Computed values

formula  space group  functional  remark  result
Gd2Cl3  C2/m  r2SCAN  -  cell volume V (20 atoms) 549.2 Å³; volume per atom 27.46 Å³
Nb2Cr2C3  C2/m  r2SCAN  -  cell volume V (Z = 2) 152.7 Å³; volume per atom 10.91 Å³
Cs2BaCd2S4  C2/m  HSE06  -  cell volume V 589.9 Å³; number of formula units Z 2
PbTiO2Te  P4/mmm  r2SCAN  -  cell volume V (5 atoms) 92.83 Å³
MnGeP2  I-42d  optB88-vdW  -  cell volume V 325.4 Å³; number of atoms in the cell 16
W4NiGaC2  P-6m2  HSE12s  -  cell volume V (Z = 1) 101.9 Å³
LiInO2  I41/amd  r2SCAN  -  cell volume V (16 atoms) 174.5 Å³; volume per atom 10.90 Å³
BaMo2O6  P-1  r2SCAN  -  cell volume V 788.9 Å³; number of formula units Z 6; volume per atom 14.61 Å³
Ta2Nb4O15  Cm  r2SCAN  -  cell volume V 540.8 Å³; number of atoms in the cell 42
hcp Y  -  PBEsol  -  cell volume V (2 atoms) 62.53 Å³
K2Mg(CO3)2  R-3m  r2SCAN  -  cell volume V (hexagonal axes) 395.3 Å³; number of formula units Z 3
GeTiO4  Pmc21  HSE06  doubtful: it relaxed to a cell whose proportions differ from the given one's by over 8%  cell volume V 172.2 Å³; number of atoms in the cell 12; volume per atom 14.35 Å³